First-principles data

Q: What does HSE06 give for SnZrN₂ in P2/m?
A: The volume of the unit cell (Z = 2) is 152.3 Å³.

Task: estimate the PET-OMat-S (machine-learned potential) result for InAg₂Lu in Fm3̄m.
Answer: volume of the unit cell (Z = 4) 329.3 Å³

Task: estimate the GGA-PBEsol result for GdInS2 in R-3m.
Answer: volume of the unit cell (hexagonal axes, 12 atoms) 300.2 Å³

Task: estimate the r²SCAN result for GaCo₂NaSe₄ in I4̄2m.
Answer: volume of the unit cell 381.4 Å³, number of formula units Z 2 and volume per atom 23.84 Å³

Task: estimate the BEEF-vdW result for FeMn₂GeN in I4/mcm (remark: doubtful: a missing or small moment may come from starting with too little spin, or none).
Answer: volume of the unit cell (20 atoms) 211.1 Å³

Q: What does r²SCAN give for RuMo₂Ti₂ in I4/mmm?
A: The volume of the unit cell is 152.2 Å³, the number of formula units Z is 2 and the volume per atom is 15.22 Å³.

Task: estimate the r2SCAN+D4 result for BiSbI₄Cl₂ in C2/m.
Answer: volume of the unit cell (Z = 2) 631.7 Å³

Task: estimate the SOGGA result for AlIn3Se4 in Pm-3m.
Answer: volume of the unit cell 185.0 Å³ and number of formula units Z 1

Q: What does GGA-PBE give for Zn₃CaO₄ in Amm2?
A: The volume of the unit cell (16 atoms) is 227.8 Å³.

Task: estimate the HSE06 result for Al₃B₂N₄Sb in R3m.
Answer: volume of the unit cell (hexagonal axes, 30 atoms) 333.9 Å³

Task: estimate the GGA-PBEsol result for TaInSr₂O₆ in C2/m.
Answer: volume of the unit cell (Z = 2) 267.6 Å³

Q: What does r²SCAN give for ZnCaNF in P4/nmm?
A: The volume of the unit cell (8 atoms) is 101.5 Å³.

Task: estimate the GFN1-xTB (tight binding) result for hexagonal GaN.
Answer: volume of the unit cell 51.84 Å³ and number of atoms in the cell 4

Q: What does SevenNet-0 (machine-learned potential) give for wurtzite-derived Mg₂SbN₃ in Cmc2₁?
A: The volume of the unit cell (Z = 4) is 336.0 Å³ and the volume per atom is 14.00 Å³.

Q: What does GGA-PBE give for BiMn₂CuTe₄ in Cm?
A: The volume of the unit cell is 526.9 Å³ and the number of formula units Z is 2.

Task: estimate the r²SCAN result for RuSiO4 in C2/m.
Answer: volume of the unit cell 219.1 Å³ and number of atoms in the cell 24

Task: estimate the r²SCAN result for LiCeNi4As4 in Cmmm.
Answer: volume of the unit cell 322.4 Å³, number of atoms in the cell 20 and volume per atom 16.12 Å³

Task: estimate the r²SCAN result for ordered MgS₀.₅Se₀.₅ in R3̄m.
Answer: volume of the unit cell (hexagonal axes, 12 atoms) 227.1 Å³ and volume per atom 18.92 Å³

Q: What does rev-vdW-DF2 give for Ga₂PCl in P6̄m2?
A: The volume of the unit cell (8 atoms) is 230.6 Å³ and the volume per atom is 28.82 Å³.

Task: estimate the GGA-PBEsol result for ordered MnAl₂.₅Ga₀.₅ in Cmmm.
Answer: volume of the unit cell (16 atoms) 219.9 Å³

Q: What does r²SCAN give for ZnCu₃Sr₄ in R3m?
A: The volume of the unit cell (hexagonal axes) is 768.2 Å³, the number of formula units Z is 3 and the volume per atom is 32.01 Å³.

Q: What does PET-OMat-S (machine-learned potential) give for Co₆WTi in P6̄m2?
A: The volume of the unit cell is 91.94 Å³ and the number of formula units Z is 1.

Task: estimate the HSE06 result for Na₂KP in Pmmn.
Answer: volume of the unit cell (Z = 2) 224.2 Å³ and volume per atom 28.02 Å³

Q: What does r²SCAN give for WY₆O₁₂ in R3̄?
A: The volume of the unit cell (hexagonal axes, Z = 3) is 769.5 Å³.

Q: What does r2SCAN+U give for Mn₃NiY₄O₁₂ in P1̄?
A: The volume of the unit cell is 221.8 Å³, the number of formula units Z is 1 and the volume per atom is 11.09 Å³.

Q: What does r²SCAN give for Zn₃PdNi₂ in P4/mmm?
A: The volume of the unit cell is 74.22 Å³, the number of atoms in the cell is 6 and the volume per atom is 12.37 Å³.

Task: estimate the LDA result for ordered SnS₀.₆Se₁.₄ in P3m1.
Answer: volume of the unit cell 356.7 Å³ and number of atoms in the cell 15

Q: What does r²SCAN give for CoFe₅B₂ in Pmmm?
A: The volume of the unit cell is 159.0 Å³ and the number of formula units Z is 2.

Q: What does r²SCAN give for Ag₂SiTeSe₂ in Imm2?
A: The volume of the unit cell (12 atoms) is 320.9 Å³.

Task: estimate the MACE-MPA-0 (a learned potential that was trained on PBE), at its own relaxed structure and not DFT's result for KBH₄ in P4₂/nmc.
Answer: volume of the unit cell (Z = 2) 148.1 Å³

Task: estimate the GGA-PBE result for Ga₂In₅Sb₇ in R3m.
Answer: volume of the unit cell (hexagonal axes, Z = 3) 1456 Å³

Task: estimate the PET-OMAD-S (machine-learned potential) result for Rh₂MgBaN₂ in P4/mmm.
Answer: volume of the unit cell (6 atoms) 104.7 Å³ and volume per atom 17.46 Å³